crystal  space group  theory  bulk modulus [GPa]
hexagonal Zr₆BSb₂  P6̄2m  r²SCAN  126
trigonal ZnCd₇Te₈  P3m1  PET-MAD-S 1.6 (machine-learned potential)  38
rhombohedral CGeSi₈  R3m  GGA-PBEsol  96
tetragonal NbTlK₂CsO₃F₃  I4mm  r²SCAN+rVV10  45
tetragonal Al₂GaZnBa  I4mm  r²SCAN  57
tetragonal AlIn₂Sc₃  P4/mmm  MACE-MPA-0 (machine-learned potential)  65
monoclinic GaMgAgSe₃  Cm  r²SCAN  53
monoclinic Ta₃O  C2/m  r²SCAN  247
monoclinic Y₆C₃OS₂  C2/m  r²SCAN  115
orthorhombic CaSeO₄ (calcium selenate)  Pnma  r²SCAN  40
orthorhombic InGaAsSb  Pmm2  PET-OMAD-S (machine-learned potential)  50
monoclinic MoW₃S₇O  Pm  HSE06+D3(BJ)  79
cubic GaLi₂Ca  Fm3̄m  PET-OMAD-S (machine-learned potential)  30
CuGaSiSe4  I-4  r²SCAN  45
Al2TeS  P4/mmm  GGA-PBEsol  67
orthorhombic PdTaSi  Pnma  r²SCAN  220
rhombohedral AlGe₈As  R3m  r²SCAN+rVV10  74
triclinic Na₂Ni(CN)₄·3H₂O  P1̄  r²SCAN  22
Hf4AsTe7  P3m1  r²SCAN  23
rhombohedral FeMnBiSrO₆  R3  r²SCAN+U  155
orthorhombic Zn₆LiIO₄F₁₂  Pmmm  r²SCAN+rVV10  108
orthorhombic TaTiFeO₆  Fdd2  r²SCAN+U  194
tetragonal La₈SiAs₅  I4̄  r²SCAN+rVV10  66
TmAu3Al7  R-3c  r²SCAN  115